First-principles data

Q: What does PBEsol give for YPtCu₄ (space group F4̄3m, no. 216)?
A: The cell volume V is 336.5 Å³ and the number of formula units Z is 4.

Task: estimate the r2SCAN+D3(BJ) result for BiSH (space group P3m1, no. 156).
Answer: cell volume (Z = 1) 54.25 Å³ and volume per atom 18.08 Å³

Q: What does PBEsol give for Rb₂Pt₃S₄ (space group Fmmm, no. 69)?
A: The cell volume is 888.3 Å³ and the number of formula units Z is 4.

Task: estimate the r2SCAN result for RbNiBiF6 (space group P3).
Answer: volume of the conventional unit cell 154.9 Å³ and number of formula units Z 1

Task: estimate the r2SCAN+D3(BJ) result for Te2As2Se (space group R-3m).
Answer: conventional cell volume (hexagonal axes) 396.8 Å³ and number of formula units Z 3

Q: What does r2SCAN+rVV10 give for InSbS2 (space group Pm)?
A: The volume of the conventional unit cell is 207.2 Å³ and the number of formula units Z is 2.

Q: What does PBEsol give for Cd₂Mg₃ZnS₆ (space group P1, no. 1)?
A: The conventional cell volume (12 atoms) is 271.5 Å³ and the volume per atom is 22.62 Å³.

Task: estimate the r2SCAN+rVV10 result for AgCuAl (space group Fmmm, no. 69).
Answer: unit cell volume 364.2 Å³ and number of atoms in the cell 24

Q: What does r2SCAN+rVV10 give for GaBSb2 (space group Aem2)?
A: The cell volume V is 341.6 Å³, the number of formula units Z is 4 and the volume per atom is 21.35 Å³.

Task: estimate the PBE result for Ti3Nb2C2N3 (space group R3m).
Answer: unit cell volume (hexagonal axes, Z = 3) 309.2 Å³

Q: What does r2SCAN+rVV10 give for Si₂CO₂ (space group P3, no. 143)?
A: The unit cell volume is 960.4 Å³, the number of atoms in the cell is 70 and the volume per atom is 13.72 Å³.

Q: What does r2SCAN give for Ni₂Nb₈O₁₅ (space group C2/c, no. 15)?
A: The unit cell volume is 1126 Å³ and the number of atoms in the cell is 100.

Q: What does r2SCAN give for Sr₅Tl₃ (space group I4/mcm, no. 140)?
A: The conventional cell volume (32 atoms) is 1259 Å³ and the volume per atom is 39.34 Å³.

Task: estimate the r2SCAN result for modified pyrochlore RbNiCrF₆ (space group Imma, no. 74).
Answer: cell volume V (36 atoms) 528.1 Å³

Task: estimate the PET-MAD-S 1.6 (machine-learned potential) result for SnS2 (space group Fd-3m).
Answer: volume of the unit cell (Z = 16) 1132 Å³

Q: What does Stillinger-Weber (force field) give for ZnCd₄SeS₄ (space group P1, no. 1)?
A: The unit cell volume is 243.6 Å³ and the number of atoms in the cell is 10.

Q: What does r2SCAN give for RhNbO₄ (space group C2/m, no. 12)?
A: The conventional cell volume is 312.5 Å³ and the number of formula units Z is 4.

Q: What does r2SCAN give for NaAgCuAuS2 (space group I-4m2)?
A: The unit-cell volume (48 atoms) is 940.3 Å³.

Q: What does vdW-DF3-opt2 give for C49 ZrSi₂?
A: The cell volume is 199.9 Å³ and the number of formula units Z is 4.

Q: What does r2SCAN give for K2ZrTeO6 (space group Fm-3m)?
A: The volume of the unit cell is 518.0 Å³ and the number of formula units Z is 4.

Task: estimate the r2SCAN result for Pb₃HgSnTe₅ (space group R3m, no. 160).
Answer: unit cell volume (hexagonal axes, Z = 3) 988.8 Å³

Q: What does r2SCAN give for IrCo3Al4 (space group P4/mmm)?
A: The unit cell volume is 94.80 Å³ and the number of atoms in the cell is 8.

Q: What does r2SCAN give for Ga₃BIn (space group Pm3̄m, no. 221)?
A: The unit cell volume is 89.36 Å³ and the number of atoms in the cell is 5.

Q: What does r2SCAN give for AlB2-type TaB2 (space group P6/mmm)?
A: The unit cell volume (Z = 1) is 27.43 Å³ and the volume per atom is 9.143 Å³.

Q: What does HSE06 give for La3Al5O12 (space group Ia-3d)?
A: The unit cell volume is 1898 Å³, the number of formula units Z is 8 and the volume per atom is 11.86 Å³.

Task: estimate the PBE+U result for Li₂VOF₃ (space group P4₁, no. 76).
Answer: volume of the unit cell (Z = 4) 305.8 Å³

Q: What does HSE06 give for η-AuSn4 (space group Ccce)?
A: The cell volume (Z = 4) is 507.3 Å³ and the volume per atom is 25.37 Å³.

Q: What does r2SCAN give for NiGe₂ (space group Fm3̄m, no. 225)?
A: The conventional cell volume is 183.3 Å³ and the number of atoms in the cell is 12.

Q: What does PBEsol give for B₂PSb (space group R3m, no. 160)?
A: The cell volume (hexagonal axes) is 176.0 Å³ and the number of formula units Z is 3.

Q: What does PET-OMat-S (machine-learned potential) give for Ba₂AlPSe₆ (space group P4/mmm, no. 123)?
A: The volume of the conventional unit cell is 260.3 Å³ and the number of formula units Z is 1.

Task: estimate the r2SCAN result for AgFeO₃ (space group Pm3̄m, no. 221).
Answer: cell volume V 52.25 Å³ and number of atoms in the cell 5

Task: estimate the r2SCAN+U result for wolframite-type FeWO₄.
Answer: unit cell volume 135.2 Å³, number of atoms in the cell 12 and volume per atom 11.27 Å³